Computed values

a Cu2BeGeS4(001) slab (I-42m) was studied in r2SCAN, where its surface energy equals 0.7 J/m².
a Ti2CrRh(001) slab (P4/mmm) (outermost layer half a plane of Rh, subsurface Ti) was studied in r2SCAN, where its surface energy equals 2.4 J/m².
The (001) surface of CsAu2F7 (C2/c) (9.4 Å film) was studied in PET-MAD-S 1.6 (machine-learned potential), where its surface energy equals 0.1 J/m².
an Ag2NbSbO6(10-17) slab (R-3) was studied in r2SCAN, where its surface energy equals 1.1 J/m².
a Sr2Pt2Al3(001) slab (C2/m) (slab thickness = 12.9 Å) was studied in HSE06 (remark: doubtful: it includes the strain energy of another functional's geometry), where its surface energy equals 1.0 J/m².
The (001) surface of Al2SnTe (I-42d) was studied in r2SCAN, where its surface energy equals 0.7 J/m².
a Ga3AlP3Sb(11-20) slab (R3m) (slab thickness = 4.0 Å) was studied in PBEsol, where its surface energy equals 0.6 J/m².
Within r2SCAN+rVV10, a Mg2Ni2Sn(01-11) slab (P-3m1) (treated as non-magnetic) is found to have a surface energy of 1.3 J/m².
Within r2SCAN, an YGe(100) slab (Pnma) (slab thickness = 11.8 Å) is found to have a surface energy of 1.6 J/m².
a ScTa4C4(310) slab (I4/m) was studied in r2SCAN, where its surface energy equals 2.1 J/m².
Within HSE06, the (010) surface of Sr2Ni2Sn2N (C2/m) (10.4 Å film) (remark: doubtful: it includes the strain energy of another functional's geometry) is found to have a surface energy of 1.0 J/m².
Within r2SCAN, a Ti4MnInGaAl(021) slab (Pmmm) is found to have a surface energy of 1.5 J/m².
a FeNiBe2(110) slab (P4/mmm) was studied in r2SCAN, where its surface energy equals 2.7 J/m².
Within r2SCAN, a Sn6As4OS(310) slab (Pm) is found to have a surface energy of 0.4 J/m².
a Sr3GeO5(101) slab (I4/mcm) was studied in r2SCAN, where its surface energy equals 0.9 J/m².
a CaPtH4(100) slab (Immm) (slab thickness = 5.8 Å) was studied in TM (remark: doubtful: it includes the strain energy of another functional's geometry), where its surface energy equals 0.8 J/m².
an InAl2Sb3(11-20) slab (P3m1) was studied in r2SCAN+rVV10, where its surface energy equals 0.7 J/m².
Within r2SCAN, a La3Ni3Si7(108) slab (Amm2) (treated as non-magnetic) is found to have a surface energy of 1.4 J/m².
Within r2SCAN, a D03 Fe3Ge(110) slab (slab thickness = 6.0 Å) is found to have a surface energy of 1.7 J/m².
a Zr4GeC3(10-10) slab (P6_3/mmc) was studied in r2SCAN, where its surface energy equals 2.0 J/m².
a Ca2Pd2Bi(201) slab (P4/mbm) was studied in r2SCAN, where its surface energy equals 0.7 J/m².
an ordered Mg0.75Hg0.25Te(102) slab (I-42m) was studied in r2SCAN, where its surface energy equals 0.3 J/m².
a MgAlH5(10-2) slab (P2_1/c) was studied in r2SCAN, where its surface energy equals 0.4 J/m².
Within r2SCAN, the (100) surface of HfRu3B (Pm-3m) is found to have a surface energy of 2.8 J/m².
a Zr3N4(001) slab (P2_1/m) was studied in r2SCAN, where its surface energy equals 0.8 J/m².
Within LDA, a SrRu2O6(10-11) slab (P-31m) (slab thickness = 10.2 Å) (remark: doubtful: it includes the strain energy of another functional's geometry) is found to have a surface energy of 1.1 J/m².
Within r2SCAN, a Zr5CuSn3(10-11) slab (P6_3/mcm) (outermost layer half a plane of Zr2Cu, subsurface Sn, Zr, ZrSn, Zr, Sn, Zr2Cu and Sn) is found to have a surface energy of 1.7 J/m².
an YPdIn(10-10) slab (P-62m) (outermost layer half a plane of YPdIn, subsurface In) was studied in r2SCAN, where its surface energy equals 1.3 J/m².
Within r2SCAN, a Sr3Ni2H9(0001) slab (P-3m1) is found to have a surface energy of 0.5 J/m².
a ZrNbSi(114) slab (I4/mmm) was studied in PBEsol, where its surface energy equals 2.4 J/m².
an ordered Mg0.25Zn0.75O(100) slab (I4/mmm) was studied in r2SCAN, where its surface energy equals 0.9 J/m².
a MgBe2Zn2Po5(102) slab (C2) was studied in r2SCAN, where its surface energy equals 0.3 J/m².